{"formula": "NaPb6Sn", "sg": "P4/mmm", "xc": "r²SCAN+rVV10", "total spin moment per formula unit [μB]": 0.00}
{"formula": "AlCr4Te8", "sg": "F-43m", "xc": "DFT-PBEsol", "magnetic moment per formula unit [μB]": 11.02}
{"formula": "tetragonal perovskite CrF3K", "xc": "r²SCAN+U", "magnetic moment [μB/formula unit]": 0.00}
{"formula": "ZrTiN", "sg": "Pmmn", "xc": "DFT-r2SCAN", "net magnetic moment per formula unit [μB]": 0.00}